Computed values

| Crystal | Space group | Functional | Result |
|---|---|---|---|
| PtTiGeSi | Pmn21, No. 31 | HSEsol+SOC | unit-cell volume 124.0 Å³; number of atoms in the cell 8; volume per atom 15.50 Å³ |
| HfMn2 | P63/mmc, No. 194 | DFT (LDA) | unit-cell volume (12 atoms) 157.2 Å³ |
| CsVBr6 | C2/m, No. 12 | rev-vdW-DF2 | unit-cell volume 556.2 Å³; number of atoms in the cell 16 |
| C2Cl4N3As | Cmcm, No. 63 | rVV10 | unit-cell volume (40 atoms) 789.0 Å³ |
| LiMnTiF6 | P321, No. 150 | r2SCAN+U | unit-cell volume (Z = 3) 311.9 Å³; volume per atom 11.55 Å³ |
| Mg4Ta2O9 | P321, No. 150 | DFT-PBEsol | unit-cell volume 336.0 Å³; number of atoms in the cell 30 |
| Ag6InSb | I4/mmm, No. 139 | DFT (r2SCAN) | unit-cell volume 308.9 Å³; number of atoms in the cell 16 |
| MgGa2SnN4 | I-42m, No. 121 | PET-OMAD-S (machine-learned potential) | unit-cell volume (Z = 2) 201.5 Å³; volume per atom 12.60 Å³ |
| Mg3HgO4 | P4/mmm, No. 123 | rMS-RPBEl | unit-cell volume 91.82 Å³; number of formula units Z 1 |
| Na4H3F | I4/mmm, No. 139 | DFT (r2SCAN) | unit-cell volume 212.0 Å³; number of atoms in the cell 16; volume per atom 13.25 Å³ |
| KZn4P3 | R-3m, No. 166 | hybrid DFT (HSE06) | unit-cell volume (hexagonal axes) 488.0 Å³; number of formula units Z 3; volume per atom 20.33 Å³ |
| Rb3Tl3PbO8 | R-3m, No. 166 | DFT (r2SCAN) | unit-cell volume (hexagonal axes, Z = 3) 799.2 Å³ |